Simulation summary

When interstitial magnesium diffusion in GeO2 (space group No. 136) (rutile, charge state +2) is calculated with HSE06 hybrid DFT, the migration barrier along [0 0 1] is 0.36 eV. When C migration by the vacancy mechanism in antiperovskite Fe3SnC (space group Pm-3m) (path: the easiest) is calculated with r2SCAN on a learned potential's paths, the migration energy ΔEm is 3.36 eV. We ran HSE06 hybrid DFT on interstitial fluorine diffusion in Al2O3 (corundum, charge state -1) (remark: this method missed its lab check) and found that its Em (3D) is 2.36 eV. We ran RPA+ on r2SCAN's orbitals on interstitial silver diffusion in Si3N4 (β-phase, charge state +1) (remark: this method missed its lab check) and found that its migration barrier along [0 0 1] is 0.06 eV. When interstitial hydrogen diffusion in ordered Si0.5Ge0.5 (ordered zinc-blende, charge state -1) is calculated with CCSD(T) embedded in RPA+ (remark: The region's orbitals weren't clearly set apart from the rest in both structures, so the two regions may not be alike; The program warned of embedding_orbital_count_uncertain), the Em (3D) is 0.80 eV. When interstitial gold diffusion in In2O3 (bixbyite, charge state +1) is calculated with CCSD(T) embedded in RPA+ (remark: this method missed its lab check), the Em (3D) is 0.95 eV. We ran CCSD(T) embedded in RPA+ on interstitial iron diffusion in ZrO2 (monoclinic, charge state 0, unpaired electrons: 2) (remark: The region's orbitals weren't clearly set apart from the rest in both structures, so the two regions may not be alike; The program warned of embedding_open_shell_cut; this method missed its lab check) and found that its migration energy within the (1 0 0) plane is 2.19 eV. We ran r2SCAN meta-GGA on interstitial zirconium diffusion in La2O3 (space group No. 164) (hexagonal, charge state +4) and found that its migration barrier within the (0 0 1) plane is 1.30 eV and its Em (3D, upper bound) is 2.55 eV.